PET-OMat-S+D3(BJ) (machine-learned potential) predicts that cubic ScAuSi (F-43m) has a unit-cell volume of 229.6 Å³ and a number of formula units Z of 4.
r2SCAN meta-GGA predicts that trigonal Ti4C2H3 (P3m1) has a unit cell volume (9 atoms) of 82.35 Å³ and a volume per atom of 9.150 Å³.
DFT (PBE) predicts that rhombohedral W4Al (R-3m) has a cell volume (hexagonal axes, 15 atoms) of 238.2 Å³.
DFT-LDA predicts that Zn6S5Se (P3m1) has a unit cell volume of 228.3 Å³ and a number of atoms in the cell of 12.
DFT (PBE) gives Ca6SnO8 (Fm-3m) a volume of the unit cell of 884.4 Å³ and a number of atoms in the cell of 60.
PET-OMat-S (machine-learned potential) predicts that Ru5Co (P4/mmm) has a unit cell volume (Z = 1) of 79.84 Å³.
r2SCAN meta-GGA gives tetragonal Na4Ba5W7O28 (P-4) a unit cell volume of 719.4 Å³ and a number of atoms in the cell of 44.
HSE06 hybrid DFT gives orthorhombic BeZnGe2N4 (Aem2) a unit cell volume (32 atoms) of 328.7 Å³.
r2SCAN meta-GGA gives monoclinic GdMg11TiSi11O36 (Pm) a volume of the conventional unit cell of 508.2 Å³ and a number of atoms in the cell of 60.
PET-OMat-S (machine-learned potential) gives trigonal CoAl5 (P-3m1) a volume of the conventional unit cell of 90.16 Å³, a number of formula units Z of 1 and a volume per atom of 15.03 Å³.
DFT (PBEsol) predicts that Ga4Al2As3Bi3 (P3m1) has a volume of the unit cell of 325.3 Å³ and a number of formula units Z of 1.
r2SCAN+D3(BJ) gives monoclinic AlGa3TiO8 (Cm) a unit cell volume of 279.9 Å³ and a number of atoms in the cell of 26.
DFT (PBEsol) gives cubic TaSTe (F-43m) a volume of the conventional unit cell (48 atoms) of 1138 Å³.
HSE06 hybrid DFT gives rhombohedral Cu3VSe3Te (R3m) a unit cell volume (hexagonal axes) of 567.5 Å³ and a number of formula units Z of 3.
GFN1-xTB (tight binding) gives CuAu-ordered Al0.5Ga0.5As a unit cell volume of 91.21 Å³ and a number of atoms in the cell of 4.
r2SCAN+rVV10 gives monoclinic magnesium metagermanate (P21/m) a unit cell volume (Z = 2) of 119.4 Å³.
r2SCAN meta-GGA gives tetragonal FeCoIr2Be2Si2 (P-4m2) a unit cell volume (8 atoms) of 85.60 Å³.
HSEsol gives monoclinic TaMnAu6 (C2/m) a unit-cell volume (16 atoms) of 267.7 Å³.
rev-vdW-DF2 predicts that monoclinic POI3 (C2/m) has a volume of the conventional unit cell of 695.2 Å³ and a number of formula units Z of 4.
r2SCAN meta-GGA predicts that cristobalite-like boron phosphate has a unit-cell volume (Z = 2) of 126.3 Å³.
HSE06 hybrid DFT predicts that cubic Ba4Al6O12Te (I-43m) has a cell volume V of 883.9 Å³, a number of formula units Z of 2 and a volume per atom of 19.22 Å³.
DFT (PBE) predicts that Nd2AlO3N (I4mm) has a unit cell volume (Z = 2) of 176.1 Å³.
DFT (PBEsol) gives monoclinic ordered Mg0.25Cd0.75O (Pm) a volume of the unit cell of 120.8 Å³ and a number of atoms in the cell of 8.
DFT (PBEsol) gives orthorhombic KAu2AsO4 (I222) a unit cell volume of 272.4 Å³, a number of atoms in the cell of 16 and a volume per atom of 17.03 Å³.
DFT-LDA predicts that AgCu2AuSn2 (I4mm) has a volume of the unit cell of 206.7 Å³, a number of atoms in the cell of 12 and a volume per atom of 17.22 Å³.
BEEF-vdW gives rhombohedral strontium bromide (R-3m) a cell volume (hexagonal axes, Z = 6) of 728.2 Å³.
r2SCAN+rVV10 predicts that triclinic C30H22Cl2N2O4Pt (P-1) has a unit cell volume (Z = 1) of 655.8 Å³.
PET-OMAD-S (machine-learned potential) gives hexagonal SrAuP (P-6m2) a cell volume V (3 atoms) of 67.69 Å³.
GFN1-xTB (tight binding) predicts that trigonal TaSi4C5 (P3m1) has a unit-cell volume (Z = 1) of 118.0 Å³ and a volume per atom of 11.80 Å³.
PBE+D3 gives cubic ordered Zn0.25Cd0.75Te (P-43m) a unit-cell volume (8 atoms) of 268.7 Å³.
r2SCAN meta-GGA predicts that HfZr3O (R-3) has a volume of the conventional unit cell (hexagonal axes, Z = 18) of 1701 Å³.
r2SCAN meta-GGA gives La4ZnIn3 (P4/mmm) a cell volume V (Z = 1) of 238.6 Å³.